Calculated properties

C10H16N4O7Zn (#2) was studied in r²SCAN+rVV10, where its unit cell volume equals 694.6 Å³ and its number of formula units Z equals 2.
Cu2ZnSiTe2S2 (#1) was studied in r²SCAN+rVV10, where its unit cell volume equals 172.8 Å³, its number of atoms in the cell equals 8 and its volume per atom equals 21.60 Å³.